PBEsol+DMFT gives HfVSb in I4/mmm (biaxial ε_∥ = +0.5%, (110) plane) a Sommerfeld coefficient γ of 4.257 mJ/(mol K²).
Experimentally, V2O5 (orthorhombic, Pmmn) has a standard entropy of 131 J/(mol K) (298 K). r2SCAN+rVV10 predicts that V2O5 in Pnma has a phonon entropy S_ph(50 K) of 9.1 J/(mol K), a phonon entropy S_ph(100 K) of 32.2 J/(mol K), a phonon entropy S_ph(200 K) of 83.3 J/(mol K), a phonon entropy S_ph(298 K) of 126.7 J/(mol K), a phonon entropy S_ph(600 K) of 225.4 J/(mol K) and a phonon entropy S_ph(1000 K) of 308.7 J/(mol K).
PBEsol+DMFT predicts that HfRhIn5 in P4/mmm has a Sommerfeld coefficient γ of 6.692 mJ/(mol K²).
PBEsol+DMFT gives Pt7Ni4 in P-1 (+1% biaxial strain in the (010) plane) a Sommerfeld coefficient γ of 84.57 mJ/(mol K²).
r2SCAN+DMFT at 600 K with a fixed double counting gives Tm3ScV4Ge4 in P4mm (double counting: fixed, bands: r2scan, kelvin: 600) (remark: 4f levels left out) a percentage of magnetic-ion-derived states at the poorer edge of the DMFT gap E_g, reported as 0 if E_g is zero or set by a wide band of 0.00 % and an electronic heat capacity coefficient by DMFT of 55 mJ/(mol K²).
PBEsol+DMFT gives ZrTiBSe in P-6m2 a Sommerfeld coefficient γ of 5.580 mJ/(mol K²).
r2SCAN predicts that Ba2PdAg3In4 in P-4m2 has an energy above hull (E_hull) of 42 meV/atom, a cohesive energy per atom of 3.07 eV atom⁻¹, a density of states at the Fermi energy of 0.57 per eV per atom, a Sommerfeld constant without mass enhancement of 13.5 mJ/(mol K²) and a density of 7.28 g cm⁻³.
Experimentally, Ni2FeS4 (Fd-3m) has a density of 4.8 g/cm³ (violarite). r2SCAN gives Ni2FeS4 in Fd-3m an energy above hull (E_hull) of 0.0 meV/atom, a cohesive energy per atom of 4.20 eV atom⁻¹, a density of states at the Fermi energy of 0.45 per eV per atom, a Sommerfeld constant without mass enhancement of 7.49 mJ/(mol K²) and a density of 4.47 g cm⁻³.
r2SCAN+rVV10 predicts that half-Heusler CaAuBi has an isochoric molar heat capacity at 50 K of 38.7 J/(mol K), an isochoric molar heat capacity at 100 K of 59.7 J/(mol K), an isochoric molar heat capacity at 200 K of 70.2 J/(mol K), an isochoric molar heat capacity at 298 K of 72.6 J/(mol K), an isochoric molar heat capacity at 600 K of 74.4 J/(mol K) and an isochoric molar heat capacity at 1000 K of 74.7 J/(mol K).
PBEsol+DMFT predicts that Rh3Co4 in R3m has a Sommerfeld coefficient γ of 73.50 mJ/(mol K²).
r2SCAN gives HfNb2C3 in P-3m1 an energy above hull (E_hull) of 0.0 meV/atom, a cohesive energy per atom of 7.81 eV atom⁻¹, a density of states at the Fermi energy of 0.26 per eV per atom, a Sommerfeld constant without mass enhancement of 3.60 mJ/(mol K²), a density of 9.52 g cm⁻³ and an E_form (SOC) of -0.803 eV atom⁻¹.
r2SCAN gives Ta5Mn in P4/mmm an energy above hull (E_hull) of 52 meV/atom, a cohesive energy per atom of 7.17 eV atom⁻¹, a density of states at the Fermi energy of 0.81 per eV per atom, a Sommerfeld constant without mass enhancement of 11.46 mJ/(mol K²), a density of 15.84 g cm⁻³ and an E_form (SOC) of -0.005 eV atom⁻¹.
Experiment gives MoSi2 (I4/mmm) a Sommerfeld coefficient of 0.57 mJ/(mol K²) (low-temperature specific heat). PBEsol+DMFT predicts that MoSi2 in Cmcm has a Sommerfeld coefficient γ of 2.841 mJ/(mol K²).
r2SCAN gives Sc2ZrAgO in P4/mmm an energy above hull (E_hull) of 79 meV/atom, a cohesive energy per atom of 5.23 eV atom⁻¹, a density of states at the Fermi energy of 0.41 per eV per atom, a Sommerfeld constant without mass enhancement of 4.90 mJ/(mol K²) and a density of 5.94 g cm⁻³.
PBEsol+DMFT predicts that RhAu3Cu4 in I4/mmm has a Sommerfeld coefficient γ of 5.816 mJ/(mol K²).
r2SCAN predicts that Pd2ZnAl in Fm-3m has an energy above hull (E_hull) of 12 meV/atom, a cohesive energy per atom of 4.06 eV atom⁻¹, a density of states at the Fermi energy of 0.34 per eV per atom, a Sommerfeld constant without mass enhancement of 3.20 mJ/(mol K²) and a density of 9.02 g cm⁻³.
r2SCAN+rVV10 predicts that BaTa3Se6 in P6_3/mcm has an energy above hull (E_hull) of 0.0 meV/atom, a cohesive energy per atom of 5.59 eV atom⁻¹, a density of states at the Fermi energy of 0.40 per eV per atom, a Sommerfeld constant without mass enhancement of 9.5 mJ/(mol K²), a density of 7.41 g cm⁻³ and an E_form (SOC) of -1.244 eV atom⁻¹.
PET-OMAD-S (machine-learned potential) gives AlB2-type ScB2 a S(298.15 K) of 34.62 J/(mol K).
PBEsol+DMFT gives rhombohedral LaCuO3 (-1.5% biaxial strain parallel to (10-10), zero out-of-plane strain) a Sommerfeld coefficient γ of 3.475 mJ/(mol K²).
r2SCAN predicts that Ta2WRh9 in P4/mmm has an energy above hull (E_hull) of 7 meV/atom, a cohesive energy per atom of 6.59 eV atom⁻¹, a density of states at the Fermi energy of 0.48 per eV per atom, a Sommerfeld constant without mass enhancement of 13.6 mJ/(mol K²), a density of 14.23 g cm⁻³ and an E_form (SOC) of -0.517 eV atom⁻¹.
r2SCAN gives RbBa2Bi3O9 in P-3m1 an energy above hull (E_hull) of 0.0 meV/atom, a cohesive energy per atom of 4.25 eV atom⁻¹, a density of states at the Fermi energy of 0.09 per eV per atom, a Sommerfeld constant without mass enhancement of 3.1 mJ/(mol K²), a density of 7.78 g cm⁻³ and an E_form (SOC) of -1.672 eV atom⁻¹.
r2SCAN predicts that RhAu3 in Pm-3m has a mean linear expansion coefficient α at room temperature of 14.09 ×10⁻⁶ K⁻¹, a Grüneisen parameter at room temperature of 2.977, a heat capacity at constant pressure (300 K) of 103.60 J/(mol K) and a S(298.15 K) of 179.12 J/(mol K).
r2SCAN predicts that Cu10Sn3 with Pt on 6 of 20 Cu sites and Al on 2 of 6 Sn sites (remark: it fails the test of stability) has a relative formation volume ΔV_f/V_elements of -6.26 %, a formation energy (E_form) of -0.276 eV/atom and a formation energy relative to competing phases of 0.101 eV/atom.
r2SCAN predicts that Mn2GaB2 in Cmmm has an energy above hull (E_hull) of 89 meV/atom, a cohesive energy per atom of 4.62 eV atom⁻¹, a density of states at the Fermi energy of 0.29 per eV per atom, a Sommerfeld constant without mass enhancement of 3.45 mJ/(mol K²) and a density of 6.72 g cm⁻³.
r2SCAN predicts that Nd5Ni6In11 in Cmmm has an energy above hull (E_hull) of 0.0 meV/atom, a density of states at the Fermi energy of 0.36 per eV per atom, a Sommerfeld constant without mass enhancement of 18.9 mJ/(mol K²) and a density of 8.30 g cm⁻³.
r2SCAN gives Fe2RhCu in I4/mmm an energy above hull (E_hull) of 105 meV/atom, a cohesive energy per atom of 4.71 eV atom⁻¹, a density of states at the Fermi energy of 0.53 per eV per atom, a Sommerfeld constant without mass enhancement of 5.04 mJ/(mol K²) and a density of 9.22 g cm⁻³.
PBEsol+DMFT gives ZrTiSi4 in Amm2 a Sommerfeld coefficient γ of 3.132 mJ/(mol K²).
r2SCAN gives HfZrTiPd4As4 in Pm an energy above hull (E_hull) of 6 meV/atom, a cohesive energy per atom of 4.90 eV atom⁻¹, a density of states at the Fermi energy of 0.10 per eV per atom, a Sommerfeld constant without mass enhancement of 2.8 mJ/(mol K²), a density of 8.97 g cm⁻³ and an E_form (SOC) of -0.845 eV atom⁻¹.
r2SCAN predicts that Y2RuIr in Fm-3m has an energy above hull (E_hull) of 31 meV/atom, a cohesive energy per atom of 6.03 eV atom⁻¹, a density of states at the Fermi energy of 0.45 per eV per atom, a Sommerfeld constant without mass enhancement of 4.24 mJ/(mol K²), a density of 9.94 g cm⁻³ and an E_form (SOC) of -0.603 eV atom⁻¹.
PBEsol+DMFT predicts that TiPtNiZn in I-4m2 has a Sommerfeld coefficient γ of 4.352 mJ/(mol K²).
PBEsol+DMFT gives MoNi3 in P6_3/mmc a Sommerfeld coefficient γ of 12.688 mJ/(mol K²).
r2SCAN+rVV10 predicts that EuAl2Cl8 in P2/c has an isochoric molar heat capacity at 50 K of 97 J/(mol K), an isochoric molar heat capacity at 100 K of 167 J/(mol K), an isochoric molar heat capacity at 200 K of 223 J/(mol K), an isochoric molar heat capacity at 298 K of 246 J/(mol K), an isochoric molar heat capacity at 600 K of 266 J/(mol K) and an isochoric molar heat capacity at 1000 K of 272 J/(mol K).